{"compound": "La3CuSiS7", "space_group": "P63", "method": "DFT-r2SCAN", "static dielectric constant ε0": 15}
{"compound": "Ca₂ZnAs₂", "space_group": "Cmc2₁", "method": "DFT-r2SCAN", "static dielectric constant ε0": 16}